{"formula": "YMgRh₃Zn", "sg": "R3m", "xc": "DFT-r2SCAN", "conventional cell volume (hexagonal axes) [Å³]": 300.2, "number of formula units Z": 3}
{"formula": "AgMgGaSe₃", "sg": "Cc", "xc": "r2SCAN+rVV10", "unit cell volume (Z = 4) [Å³]": 600.5}
{"formula": "ScTi₂Zn₆", "sg": "P6/mmm", "xc": "DFT-r2SCAN", "conventional cell volume [Å³]": 139.9, "number of atoms in the cell": 9, "volume per atom [Å³]": 15.55}
{"formula": "LiMgSn₄", "sg": "Pmmm", "xc": "DFT-r2SCAN", "volume of the unit cell [Å³]": 145.4, "number of atoms in the cell": 6, "volume per atom [Å³]": 24.24}
{"formula": "L12 AuAg3", "sg": "Pm-3m", "xc": "PET-OMAD-S (machine-learned potential)", "unit cell volume (4 atoms) [Å³]": 66.59, "volume per atom [Å³]": 16.65}
{"formula": "Cs₂BeSiS₄", "sg": "Fddd", "xc": "DFT-PBE", "cell volume V [Å³]": 1925, "number of atoms in the cell": 64}
{"formula": "Zn₂VN₃", "sg": "Cmc2₁", "xc": "r2SCAN+rVV10", "volume of the conventional unit cell [Å³]": 272.9, "number of formula units Z": 4}
{"formula": "SrRuFeO6", "sg": "P-31c", "xc": "MACE-MPA-0 (machine-learned potential)", "unit-cell volume [Å³]": 255.9, "number of formula units Z": 2}
{"formula": "Li₄HfGeO₆", "sg": "C2", "xc": "DFT-r2SCAN", "unit cell volume [Å³]": 223.7, "number of atoms in the cell": 24, "volume per atom [Å³]": 9.320}
{"formula": "Na₂Mn₂S₃", "sg": "P2₁/m", "xc": "DFT-PBE", "unit-cell volume [Å³]": 319.2, "number of formula units Z": 2, "volume per atom [Å³]": 22.80}
{"formula": "LiTlPuCl₅", "sg": "C2/c", "xc": "r2SCAN+rVV10", "unit cell volume [Å³]": 937.0, "number of atoms in the cell": 32}
{"formula": "NaAg3ZrS4", "sg": "P-43m", "xc": "DFT (LDA)", "volume of the unit cell (Z = 1) [Å³]": 208.9, "volume per atom [Å³]": 23.21}